r2SCAN+U predicts that Cs2CoVF6 (space group Pmma) has a total magnetic moment of 0.00 μB per formula unit.